DFT results

HSE06 gives Cl6 Eu2 K1 (space group P-31m) a theoretical single-spin-channel band gap of 7.09 eV.
HSE06 gives Br8 Cs1 Cu2 Ni1 (space group C2/m) a theoretical single-spin-channel band gap of 3.17 eV.
HSE06 predicts that Ba1 Ca1 Fe1 O6 Sr1 (space group F-43m) has a theoretical single-spin-channel band gap of 3.19 eV.